Simulation summary

According to DFT (PBE), Tb2Co14Al3 (R-3m) has a unit cell volume (hexagonal axes, Z = 3) of 741.0 Å³.

At the BEEF-vdW level, Sr6AlGaO2 (I4/mmm) shows a unit cell volume of 560.4 Å³, a number of atoms in the cell of 20 and a volume per atom of 28.02 Å³.

At the DFT (PBEsol) level, Mn3ZnN (Pm-3m) shows a conventional cell volume of 52.85 Å³, a number of atoms in the cell of 5 and a volume per atom of 10.57 Å³.

According to CHGNet 0.3.0 (machine-learned potential), Zn4S3Se (P3m1) has a unit cell volume of 168.1 Å³ and a number of formula units Z of 1.

According to MACE-MPA-0 (machine-learned potential), InAl3Sb2As2 (Cm) has a volume of the conventional unit cell of 444.5 Å³, a number of atoms in the cell of 16 and a volume per atom of 27.78 Å³.

According to r2SCAN+rVV10, Sr3TeS2 (Immm) has a unit cell volume (Z = 2) of 365.6 Å³.

At the r2SCAN meta-GGA level, NbMnNiPt (Pmmm) shows a cell volume V (Z = 1) of 55.84 Å³.

At the HSE06 hybrid DFT level, Mn2Pd3Cu (P4/mmm) (remark: doubtful: it relaxed to a cell whose proportions differ from the given one's by over 8%) shows a unit cell volume (Z = 1) of 88.74 Å³.

At the DFT (PBE) level, rock-salt ScSb (Fm-3m) shows a unit cell volume of 203.1 Å³ and a number of formula units Z of 4.

At the vdW-DF3-opt2 level, Au2Ga2TeSe3 (C2) shows a volume of the conventional unit cell (16 atoms) of 410.6 Å³.

According to PBE0, AlGaP2O8 (C2) has a volume of the unit cell (24 atoms) of 364.7 Å³ and a volume per atom of 15.20 Å³.

At the r2SCAN meta-GGA level, USc2C3 (Immm) shows a unit-cell volume of 165.2 Å³, a number of formula units Z of 2 and a volume per atom of 13.77 Å³.